Computed values

VCo6Ga (space group P4/mmm) by DFT-r2SCAN => ΔE_hull 130 meV per atom, cohesive energy per atom 4.51 eV/atom, electronic DOS g(E_F) 0.82 per eV per atom, γ_band 15.52 mJ/(mol K²), density 8.72 g/cm^3
Sr4CaO5 (space group I4/m) by DFT-r2SCAN => vibrational entropy at 50 K 15 J/(mol K), vibrational entropy at 100 K 68 J/(mol K), vibrational entropy at 200 K 178 J/(mol K), vibrational entropy at 298 K 262 J/(mol K), vibrational entropy at 600 K 425 J/(mol K), vibrational entropy at 1000 K 550 J/(mol K)
Ta7Fe (space group Im-3m) by PBEsol+DMFT => electronic specific heat coefficient 28.928 mJ/(mol K²)
ZrVRu2 (space group P4/mmm) by DFT-PBEsol => softest optical mode frequency at q = 0 (negative if unstable) 117.4 cm-1, average linear thermal expansion coefficient at 300 K 6.476 ppm/°C, heat-capacity-weighted average of the mode Grüneisen parameters at 300 K 1.631, heat capacity C_p at 300 K 97.92 J/(mol K), S(298.15 K) 136.28 J/(mol K)
CaScTaIr2 (space group I-4m2) by DFT-r2SCAN => ΔE_hull 67 meV per atom, cohesive energy per atom 6.35 eV/atom, electronic DOS g(E_F) 0.69 per eV per atom, γ_band 8.20 mJ/(mol K²), density 10.33 g/cm^3, formation energy E_f calculated with spin–orbit coupling (SOC) -0.689 eV/atom
YNiAl5 (space group P4/mmm) by DFT-r2SCAN => ΔE_hull 42 meV per atom, cohesive energy per atom 4.30 eV/atom, electronic DOS g(E_F) 0.29 per eV per atom, γ_band 4.76 mJ/(mol K²), density 3.91 g/cm^3
Sc3ZrO (space group Pm-3m) by DFT-r2SCAN => softest optical mode frequency at q = 0 (negative if unstable) 160.0 cm-1, average linear thermal expansion coefficient at 300 K 10.70 ppm/°C, heat-capacity-weighted average of the mode Grüneisen parameters at 300 K 1.386, heat capacity C_p at 300 K 121.15 J/(mol K), S(298.15 K) 153.15 J/(mol K)
ScMg2Ag8 (space group C2/m) by DFT-r2SCAN => ΔE_hull 24 meV per atom, cohesive energy per atom 2.91 eV/atom, electronic DOS g(E_F) 0.31 per eV per atom, γ_band 8.1 mJ/(mol K²), density 8.15 g/cm^3
Mg3Ag2 (space group I4/mmm) by DFT-r2SCAN => ΔE_hull 6 meV per atom, cohesive energy per atom 2.35 eV/atom, electronic DOS g(E_F) 0.26 per eV per atom, γ_band 3.10 mJ/(mol K²), density 5.09 g/cm^3
Ba4GaSbO8 (space group Cmmm) by DFT-r2SCAN => C_V,m at 50 K 67 J/(mol K), C_V,m at 100 K 154 J/(mol K), C_V,m at 200 K 251 J/(mol K), C_V,m at 298 K 294 J/(mol K), C_V,m at 600 K 333 J/(mol K), C_V,m at 1000 K 343 J/(mol K)
Mn2Ir (space group Cmmm) by r²SCAN, harmonic => upper edge divided by lower edge of the lowest-frequency gap in the r2SCAN phonon spectrum (set to 1 without a gap) 1, phonon zero-point energy computed with the r2SCAN functional 33.8 meV per atom, phonon entropy at 298 K calculated with r2SCAN 92.1 J/(mol K)
Zr3CoAl3Sn2 (space group P-62m), (10-10) surface, 12.1 Å film by PBEsol+DMFT => electronic specific heat coefficient 16.857 mJ/(mol K²)